Mg₄TeSe₂S (P-4m2, No. 115), Mg monovacancy, on the 2g position, fractional coordinates 0, 0.5, 0.15 / DD-RSH-CAM / (2-/-) double acceptor level above the valence band: 2.12 eV / (2-/-) double acceptor level below the conduction band: 1.52 eV
SnTe₃O₈ (Ia-3, No. 206), N substitutional on O, 16c (0.17, 0.17, 0.17) / HSE06 / (2+/3+) triple donor level above the valence band: 1.56 eV / (2+/3+) triple donor level below the conduction band: 3.09 eV
CoBO₃ (R-3c, No. 167), B monovacancy / r2SCAN with HSE06 band edges / (2-/-) double acceptor level above the valence band: 2.86 eV / (2-/-) double acceptor level below the conduction band: 0.40 eV
ordered Ga₀.₅Al₀.₅P (R3m, No. 160), Ga monovacancy / r2SCAN with HSE06 band edges (remark: further charges may be stable) / (2+/3+) triple donor level above the valence band: 0.10 eV / (2+/3+) triple donor level below the conduction band: 2.16 eV / (+/2+) double donor level above the valence band: 0.34 eV / (+/2+) double donor level below the conduction band: 1.92 eV / (-/+) transition level above the valence band: 1.06 eV / (-/+) transition level below the conduction band: 1.20 eV
MgIn₂SnAs₄ (I-42m, No. 121), As monovacancy / r2SCAN+rVV10 with HSE06 band edges (remark: further charges may be stable) / (-/+) transition level above the valence band: 0.73 eV / (-/+) transition level below the conduction band: 0.19 eV
polar orthorhombic HfO₂ (Pca2₁, No. 29), interstitial C atom / DD-RSH-CAM (remark: further charges may be stable) / (2-/0) transition level above the valence band: 4.48 eV / (2-/0) transition level below the conduction band: 2.70 eV
ordered In₁.₇₅Ga₀.₂₅O₃ (C2/c, No. 15), Si substitutional on Ga / r2SCAN with HSE06 band edges / (0/+) donor level above the valence band: 2.63 eV / (0/+) donor level below the conduction band: 0.02 eV
Ge(SeO₃)₂ (Pa-3, No. 205), Mn substitutional on Ge / HSE06 / (-/0) acceptor level above the valence band: 2.91 eV / (-/0) acceptor level below the conduction band: 2.18 eV / (2-/-) double acceptor level above the valence band: 4.28 eV / (2-/-) double acceptor level below the conduction band: 0.81 eV